Computed values

compound & space group & method & result \\
\hline
hcp Zn & - & r²SCAN+rVV10 & unit cell volume (2 atoms) 28.16 Å³ \\
K2Li2ZrSe4 & C2/m & MACE-MPA-0+D3(BJ) (machine-learned potential) & unit cell volume 423.7 Å³; number of atoms in the cell 18 \\
BeCr$_{2}$NiO$_{5}$ & Pbam & r2SCAN & unit cell volume 338.0 Å³; number of atoms in the cell 36; volume per atom 9.390 Å³ \\
AuGaSb & P4/nmm & PBEsol & unit cell volume 139.2 Å³; number of formula units Z 2 \\
SnTeZr$_{6}$ & Pm$\bar{3}$ & r2SCAN & unit cell volume (8 atoms) 177.2 Å³; volume per atom 22.15 Å³ \\
AgBr$_{2}$Cs & Cmcm & optB86b-vdW & unit cell volume (Z = 4) 531.5 Å³ \\
monoclinic NdO$_{4}$P & - & BEEF-vdW & unit cell volume (24 atoms) 304.6 Å³; volume per atom 12.69 Å³ \\
CaF$_{6}$FeNa & P3 & r2SCAN & unit cell volume (Z = 1) 105.4 Å³ \\
Ti8C5 & R-3m & PBE & unit cell volume (hexagonal axes, Z = 3) 484.7 Å³; volume per atom 12.43 Å³ \\
TaTiW$_{2}$ & Fm$\bar{3}$m & LDA & unit cell volume 249.7 Å³; number of formula units Z 4; volume per atom 15.61 Å³ \\
BCRb & P6$_{3}$/mmc & SCAN & unit cell volume (Z = 2) 76.75 Å³ \\
ordered AgIn$_{0.5}$Ga$_{0.5}$O$_{2}$ & P$\bar{3}$1m & PBEsol & unit cell volume 317.1 Å³; number of atoms in the cell 24 \\